First-principles data

According to PBEsol, VAg3 [Pm-3m] (remark: another spin order may be lower) has a magnetic moment of 3.54 μB per formula unit. At the RPBE level, tetragonal BiS2Si2V [P4mm] (remark: another spin order may be lower) shows a total spin moment per formula unit of 1.11 μB. According to r2SCAN, tetragonal diiron carbide [I4/mcm] (remark: another spin order may be lower) has a net moment per formula unit of 4.74 μB. According to r2SCAN+U, orthorhombic cesium titanium fluoride Cs4Ti3F12 [Immm] (remark: the magnetic order is undecided) has a magnetic moment per formula unit of 2.00 μB. According to r2SCAN+rVV10, rhombohedral thorium arsenide Th3As4 [R-3m] has a total spin moment of 0.00 μB per formula unit. At the HISS level, triclinic vanadium tin selenide VSnSe4 [P-1] (remark: another spin order may be lower) shows a net moment of 1.22 μB/formula unit. According to SOGGA, PtCo5Al6 [Cmmm] has a magnetic moment per formula unit of 1.42 μB. According to r2SCAN, rhombohedral calcium mercury selenide Ca4HgSe5 [R3m] has a total spin moment per formula unit of 0.00 μB. According to r2SCAN+U, monoclinic BF5Mn [C2/c] has a total spin moment of 0.00 μB per formula unit. At the SCAN level, tolbachite (copper(II) chloride) [C2/m] (remark: in its own antiferromagnetic order) shows a total magnetic moment of 0.00 μB/formula unit. According to rev-vdW-DF2, rhombohedral As2Ge4Te7 [R3m] has a magnetic moment per formula unit of 0.00 μB. According to r2SCAN, monoclinic CaO6SbSr2 [P21/c] (remark: the magnetic order is undecided) has a magnetic moment of 1.0 μB per formula unit. At the PBEsol level, KPt2B2 [I4/mmm] shows a net magnetic moment of 0.00 μB per formula unit. At the r2SCAN level, orthorhombic thulium chromium germanide TmCrGe [Amm2] (remark: 4f moments left out) shows a total magnetization of 0.00 μB per formula unit. According to r2SCAN+U, orthorhombic CrFO [Pmn21] has a total spin moment per formula unit of 0.00 μB. According to r2SCAN+rVV10, Co4I3Br9 [R-3] has a total magnetic moment of 0.00 μB per formula unit. According to r2SCAN, monoclinic BEuNaO3 [C2/c] (remark: the magnetic order is undecided) has a total spin moment of 7.00 μB per formula unit. At the r2SCAN level, Y2CuO4 [I4/mmm] shows a magnetic moment per formula unit of 0.00 μB. At the r2SCAN level, cubic Mn-Ta-Ga compound Mn2TaGa [Fm-3m] shows a total magnetization per formula unit of 5.07 μ_B. At the PBEsol level, FeB-type TiSi [Pnma] shows a total magnetization per formula unit of 0.00 μ_B. According to PBEsol, RuCo3Si4 [R3] (remark: other calculations of this phase find no net moment) has a magnetic moment of 0.89 μB/formula unit. At the r2SCAN level, Rb3SmF6 [P21/c] (remark: 4f moments left out) shows a total magnetic moment of 0.00 μB/formula unit. According to PBEsol, Np2Rh2In [P4/mbm] (remark: other calculations of this phase find no net moment) has a total spin moment of 6.69 μB/formula unit. According to PBE, monoclinic iron cobalt nickel boride FeCo2NiB2 [Cm] (remark: another spin order may be lower) has a total magnetization of 3.79 μB per formula unit. At the r2SCAN level, wurtzite-derived Mg2N3Sb shows a net moment per formula unit of 0.00 μB. At the r2SCAN level, WZ indium phosphide shows a net moment of 0.00 μB/formula unit. At the rSCAN level, hexagonal Rh-Co compound RhCo [P-6m2] shows a total magnetic moment of 2.69 μB/formula unit. At the optB88-vdW level, Mn2CoB2 [Cmmm] shows a total magnetic moment of 5.58 μB/formula unit. At the r2SCAN level, monoclinic palladium silver antimonide Pd6Ag3Sb [C2/m] shows a total magnetization per formula unit of 0.00 μ_B. At the r2SCAN+rVV10 level, tetragonal thallium aluminum telluride TlAlTe2 [I4/mcm] shows a magnetic moment of 0.00 μB per formula unit. At the r2SCAN level, orthorhombic iron boride Fe5B2 [Cmmm] shows a net magnetic moment of 12.20 μB/formula unit. At the r2SCAN level, Sc2InP [P63/mmc] shows a total magnetic moment of 0.00 μB/formula unit.